Simulation summary

* Hg$_{3}$MgO$_{4}$ (space group I4/mmm): PBEsol formation energy -0.82 eV per atom
* In$_{4}$Mg$_{15}$Sn (space group P4/mmm): r2SCAN permittivity at 633 nm (ε1) -26, permittivity at 633 nm (ε2) 21
* Ga$_{2}$Li$_{4}$Mn$_{3}$Te$_{9}$ (space group C2): r2SCAN net magnetic moment 0.72 μB per atom
* Ge$_{2}$Ir (space group Fm-3m), (110) surface, d$_{slab}$ = 4.2 Å: r2SCAN surface energy 1.08 J/m²
* defect chalcopyrite CdGa$_{2}$Se$_{4}$, temperature: 300 K: r2SCAN+rVV10 median free path (heat carriers) 87 nm, median speed (heat carriers) 1.9 km/s, median lifetime (heat carriers) 37 ps
* Y2Co2Ag (space group P4/mbm): r2SCAN width of hyperbolic range 0.00 eV, mean interband ε2 from 800 to 2500 nm 39
* CoFe$_{4}$ (space group C2/m): r2SCAN width of hyperbolic range 0.00 eV, mean interband ε2 from 800 to 2500 nm 27
* In2ScNaF6 (space group R3m, no. 160): r2SCAN volume 16.1 Å³ per atom
* Mg2PbS3, (11-20) film, about 8 Å thick (on the ordered crystal's own axes), with Hg for the outermost Pb: PBEsol ionization potential 5.92 eV
* spinel Sn3N4 (space group Fd-3m): r2SCAN volume 13.2 Å³ per atom
* alpha-GaN: GAM lowest optical phonon at the zone centre (negative if imaginary) 130.0 cm⁻¹, mean electronic relative permittivity 5.878, long-wavelength refractive index (mean over directions) 2.425, birefringence (extraordinary less ordinary index) 0.036 [observed: electronic permittivity = 5.35 (hexagonal, 298 K), refractive index = 2.5 (298 K)]
* Ga$_{2}$O$_{5}$Si (space group Pnnm): HSE06 calculated least direct gap 5.16 eV
* CaLaSe$_{4}$Sr$_{2}$ (space group P2/m): r2SCAN+rVV10 nearest neighbours (Ca–Se) 3.00 Å, nearest neighbours (La–Se) 3.03 Å, nearest neighbours (Sr–Se) 3.07 Å
* CuPd$_{2}$ (space group I4/mmm): r2SCAN reflectance (450 nm) 58 %, reflectance (550 nm) 66 %, reflectance (633 nm) 68 %, reflectance (650 nm) 68 %
* AcCsGeS$_{4}$ (space group P2$_{1}$/m): r2SCAN+rVV10 calculated least direct gap with spin-orbit coupling 2.99 eV
* RbNiCl3 (space group P63/mmc), at 300 K: r2SCAN+U frequency below which heat is carried (50%) 99 cm-1, frequency below which heat is carried (90%) 193 cm-1